Simulation summary

| compound | symmetry | method | result |
|---|---|---|---|
| SrIrCoB2 | No. 119 | DFT-r2SCAN | unit cell volume 150.9 Å³; number of atoms in the cell 10; volume per atom 15.09 Å³ |
| CaCu2As2 | No. 164 | DFT-r2SCAN | unit cell volume (5 atoms) 95.52 Å³; volume per atom 19.10 Å³ |
| Pd5In4 | No. 139 | DFT-r2SCAN | unit cell volume 308.7 Å³; number of formula units Z 2 |
| KCuSe | No. 194 | DFT-PBE | unit cell volume (Z = 2) 150.3 Å³ |
| InGa3PSb3 | Amm2 | DFT-PBEsol | unit cell volume 443.1 Å³; number of formula units Z 2 |
| TiPd4 | No. 87 | DFT-r2SCAN | unit cell volume (10 atoms) 149.1 Å³ |
| HfV2B6 | No. 191 | DFT-PBEsol | unit cell volume 75.75 Å³; number of atoms in the cell 9 |
| SnGe2SiO8 | No. 59 | DFT-PBEsol | unit cell volume 233.6 Å³; number of formula units Z 2; volume per atom 9.733 Å³ |
| SbS | P63mc | r2SCAN+D3(BJ) | unit cell volume 112.4 Å³; number of atoms in the cell 4; volume per atom 28.10 Å³ |
| Cs2Ag2NpTe4 | No. 12 | r2SCAN+rVV10 | unit cell volume 629.6 Å³; number of formula units Z 2 |
| Pt2Re2Se5Te3 | No. 156 | rev-vdW-DF2 | unit cell volume 270.8 Å³; number of formula units Z 1 |
| Ti2MoB4 | No. 44 | DFT-r2SCAN | unit cell volume (Z = 2) 133.1 Å³ |
| TaNb3C4 | No. 221 | SevenNet-0 (machine-learned potential) | unit cell volume 91.07 Å³; number of formula units Z 1 |
| MgAg2Al | No. 225 | DFT-r2SCAN | unit cell volume 269.4 Å³; number of atoms in the cell 16 |
| In3BN3P | No. 8 | DFT-r2SCAN | unit cell volume (16 atoms) 244.2 Å³; volume per atom 15.26 Å³ |
| Ba2Au3Ga | No. 25 | DFT-PBEsol | unit cell volume 161.9 Å³; number of formula units Z 1 |
| Sr2Pt2Sn | No. 15 | DFT-r2SCAN | unit cell volume (Z = 4) 501.2 Å³; volume per atom 25.06 Å³ |
| Ru5Ir | No. 187 | DFT-PBE | unit cell volume (Z = 1) 83.38 Å³ |
| niobium | - | DFT-r2SCAN | unit cell volume 36.09 Å³; number of atoms in the cell 2; volume per atom 18.04 Å³ |
| iron | No. 191 | MEAM (force field) | unit cell volume (3 atoms) 35.76 Å³ |
| titanium monoboride | No. 11 | MS-PBEl | unit cell volume 42.65 Å³; number of formula units Z 2 |
| MgAlZr6N8 | No. 156 | DFT-PBEsol | unit cell volume (16 atoms) 185.4 Å³ |
| NiGe4 | No. 139 | DFT-r2SCAN | unit cell volume 171.0 Å³; number of formula units Z 2; volume per atom 17.10 Å³ |
| lanthanum hexaboride | No. 221 | DFT-r2SCAN | unit cell volume (Z = 1) 71.61 Å³ |